Simulation summary

compound & space group & method & result \\
\hline
Be₄Si₃S₁₀ & #21 & r²SCAN+rVV10 & unit-cell volume (34 atoms) 594.3 Å³ \\
LiMnSb & #129 & r²SCANh & unit-cell volume (Z = 2) 130.0 Å³; volume per atom 21.66 Å³ \\
Ag₂ScRuO₅ & #2 & r2SCAN & cell volume 488.2 Å³; number of formula units Z 4; volume per atom 13.56 Å³ \\
ScAl4BN6 & P3m1 & SevenNet-0 (machine-learned potential) & volume of the unit cell (12 atoms) 125.4 Å³ \\